- KBa2Zn3F12 [R-3m]: r2SCAN formation energy from the elements -3.0 eV/atom
- SeO2 [P212121]: r2SCAN+rVV10 E_hull 20 meV/atom, cohesion energy 3.53 eV/atom, mass density 4.29 g/cm³; vs observed: SeO2 (downeyite, P42/mbc): density 4.161 g/cm³ (X-ray)
- CsAgPuSe3 [No. 63]: HSE06 computed E_gap 1.0 eV
- Cs2SnO2 [No. 19]: r2SCAN+rVV10 electron effective mass 1.70 m_0
- SbO2F [Cc], holes: r2SCAN + SOC (remark: The holes are so heavy that they may hop rather than move in bands, which the calculation assumes) S (300 K, doping 1e+18 cm⁻³) 768 μV/K, S (300 K, doping 1e+19 cm⁻³) 569 μV/K, S (300 K, doping 1e+20 cm⁻³) 373 μV/K, S (300 K, doping 1e+21 cm⁻³) 192 μV/K
- B2SeS2 [No. 122]: r2SCAN+rVV10 formation energy from the elements -0.4 eV/atom
- ZnAl2Si2 [No. 123]: r2SCAN formation energy from the elements 0.3 eV/atom
- GaSe [No. 12], at 600 K: r2SCAN+rVV10 lattice contribution to the thermal conductivity parallel to a 1.5 W/(m K), κ_L along b 7.0 W/(m K), c-axis lattice thermal conductivity 1.9 W/(m K)